Simulation summary

tetragonal LuSb₂O₄Cl in P4/mmm, #123
functional: r2SCAN meta-GGA
hull distance: 0.0 meV per atom
atomisation energy per atom: 4.95 eV/atom
density ρ: 7.01 g/cm^3
SOC-corrected formation energy: -2.174 eV/atom

tetragonal Cu₃Zn in I4/mmm, #139
functional: r2SCAN meta-GGA
imaginary dielectric function ε2 (interband only) at 0.5 eV: 11
imaginary dielectric function ε2 (interband only) at 0.75 eV: 3.1
imaginary dielectric function ε2 (interband only) at 1 eV: 1.5
imaginary dielectric function ε2 (interband only) at 1.25 eV: 1.0
imaginary dielectric function ε2 (interband only) at 1.5 eV: 0.77
imaginary dielectric function ε2 (interband only) at 2 eV: 1.4

monoclinic V₂OF₇ in Cm, #8
functional: r2SCAN+U+rVV10 and HSE06
stiffness coefficient c46: 1.1 GPa

trigonal KIrBeH₆ in P312, #149
functional: r2SCAN shifted to the HSE06 gap + SOC
ordinary index no at 589 nm (E ⊥ c): 2.05
refractive index for 589 nm light polarised parallel to the c-axis: 1.86

CaGa2As2O7 in R32
functional: r2SCAN meta-GGA
shear modulus: 24.3 GPa
Young modulus: 65.4 GPa
Poisson coefficient: 0.35
density ρ: 4.02 g/cm^3
bulk modulus: 67.7 GPa
AU: 2.0

monoclinic ordered Ga₀.₂₅Al₀.₇₅N in Cm, #8
functional: r2SCAN meta-GGA
number of 4s electrons per gallium atom in filled states: 0.7
occupied Ga 4s band centre relative to the VBM: -6.96 eV
number of 4p electrons per gallium atom in filled states: 0.9
occupied Ga 4p band centre relative to the VBM: -2.91 eV
number of 3p electrons per aluminum atom in filled states: 0.8
occupied Al 3p band centre relative to the VBM: -3.06 eV

monoclinic LaBiO₄ in C2/c, #15
functional: r2SCAN meta-GGA
La phonon band center: 137 cm^-1
Bi phonon band center: 146 cm^-1
O phonon band center: 379 cm^-1

monoclinic CuAuSe₂ in C2/m, #12
functional: r2SCAN+rVV10
V/N: 20.6 Å³/atom